Calculated properties

- AlZn₂AgS₄(001) surface (space group I4̄2m): r2SCAN specific surface energy 0.6 J/m^2
- Y₃Sb₂Se (space group P3̄m1): r2SCAN+rVV10 enthalpy of formation -1.6 eV atom⁻¹
- stage-1 rubidium graphite, conduction electrons: HSE06 with spin–orbit coupling thermopower S with 1e+18 carriers/cm³ at 900 K -16 μV K⁻¹, thermopower S with 1e+19 carriers/cm³ at 900 K -16 μV K⁻¹, thermopower S with 1e+20 carriers/cm³ at 900 K -16 μV K⁻¹, thermopower S with 1e+21 carriers/cm³ at 900 K -14 μV K⁻¹
- Ga₂BeS₄ (space group I4̄2m): HSE06 calculated direct gap Eg^dir 3.43 eV, calculated energy gap including spin-orbit interaction 3.41 eV
- LiCr₂P₃O₁₂ (space group Cc): r2SCAN+U absolute difference between majority- and minority-spin VBM energies 0.40 eV, energy separation between the spin-up and spin-down conduction band minima 2.20 eV
- NiPd, thin (112̄0)-oriented layer, thickness of about 8 Å, with substitution of the outermost Pd by Fe: r2SCAN DOS near EF (about ±0.2 eV) 0.773 states/eV per atom, spin polarization P close to the Fermi level -55.74 %, largest atomic spin magnetic moment 3.456 μ_B
- Sn₃Nb₁₀Ge₃ (space group Fmm2): r2SCAN interband imaginary permittivity ε″ at 3 eV 15, interband imaginary permittivity ε″ at 5 eV 9.8
- K2PbSnTe4 (space group I-42m): r2SCAN+rVV10 ΔE_hull 12 meV/atom, cohesive energy Ec 3.04 eV atom⁻¹, mass density 5.36 g/cm^3, formation energy with SOC -0.717 eV atom⁻¹
- VNbN₂ (space group Fdd2): r2SCAN enthalpy of formation -1.3 eV atom⁻¹
- PtRu₂ (space group I4/mmm): HSE06 calculated VBM–CBM gap 0.0 eV
- ZnKCl₃ (space group Pm3̄m): SCAN+rVV10 calculated VBM–CBM gap 2.3 eV
- AlLiSiGeO₆ (space group P2), +1% biaxial (010) strain at constant perpendicular cell length: PBE0 calculated VBM–CBM gap 6.9 eV
- Cs4V2O3(SO4)4 (space group P-1): r2SCAN average Bader volume of Cs 37.1 Å3, average Bader volume of V 6.8 Å3, average Bader volume of S 3.7 Å3, average Bader volume of O 17.5 Å3
- Zn₅Ti₄Sc (space group P4/mmm): r2SCAN atomic volume 16 Å3/atom
- C6H8Be2F6N4 (space group C2/c): r2SCAN+rVV10 fluorine 2p occupation number per atom 5.6, centroid of the occupied F 2p PDOS (E_VBM = 0) -3.86 eV
- CdNdFrSe₃ (space group Cmcm): r2SCAN+rVV10 (remark: 4f levels left out) ΔE_hull 0.0 meV/atom, mass density 5.98 g/cm^3, formation energy with SOC -1.581 eV atom⁻¹
- K2Al(SO4)F3 (space group Pbcn), at 300 K: r2SCAN κ_lat 1.1 W/mK, isotope-pure lattice thermal conductivity (LTC) 1.1 W/mK, polycrystalline lattice thermal conductivity (100 nm grain size) 1.1 W/mK, lattice thermal diffusivity 0.52 mm²/s, constant-volume heat capacity 2.15 MJ/(m³ K)
- Mg2Y3Hf (space group P4/mmm): r2SCAN+rVV10 (remark: doubtful: it includes the strain energy of another functional's geometry) enthalpy of formation 0.0 eV atom⁻¹
- Al₃GdPb₂O₈ (space group Pn3̄m): r2SCAN shear modulus G 50.8 GPa, E-modulus 132 GPa, Poisson's ratio 0.30, mass density 6.08 g/cm^3, B 108 GPa, elastic anisotropy (universal index) 0.63
- CrNdS₃ (space group Pnma): r2SCAN one-dimensional r.m.s. amplitude of vibration of neodymium atoms at 0 K 0.035 angstrom, one-dimensional r.m.s. amplitude of vibration of chromium atoms at 0 K 0.041 angstrom, one-dimensional r.m.s. amplitude of vibration of sulfur atoms at 0 K 0.048 angstrom
- Li₅As₄ (space group C2/m): r2SCAN net magnetization 0.0 μ_B/atom
- Fe₅O₈ (space group P4₃32): r2SCAN largest local moment 3.53 μ_B, net magnetization 0.33 T, Fermi-level spin polarization magnitude 100 %, lowest energy among non-FM spin configurations, referenced to FM -384 meV per magnetic atom
- GeGaSbSe (space group P3m1): SevenNet-l3i5+D3(BJ) (machine-learned potential) enthalpy of formation -0.2 eV atom⁻¹
- R-3m NiBr2(0001) on Cmc21 Rb2S3(110): r2SCAN+rVV10 work of separation per unit area 0.234 J/m^2, shortest nearest-neighbour distance across the interface 3.49 angstrom, dipole potential step across the interface 1.41 eV